[DFT-PBEsol] Rb2Cu2SSe [Amm2], on the lattice of Cs2Cu2SSe: ε(0) = 10.7
[r2SCAN and r2SCAN+rVV10] Mo3Te4Se2 [P-6m2]: ε(0) = 15.0
[r2SCAN and HSE06] La2CrO2Se2 [P-1]: ε(0) = 20.4
[DFT-PBE] BaTe4O9 [C2/c]: ε(0) = 18.8; vs lab value: BaTe4O9 (phase not stated): static permittivity 17.5 (ceramic, microwave frequency (GHz))